{"formula": "Al1 Fe4 Ni15", "sg": "P4/mmm", "xc": "r²SCAN", "energy above the hull (EAH) [meV/atom]": 0.0, "E_coh [eV atom⁻¹]": 4.79, "DOS(EF) [per eV per atom]": 0.54, "unrenormalized Sommerfeld coefficient γ0 [mJ/(mol K²)]": 25.4, "calculated density [g/cc]": 8.63}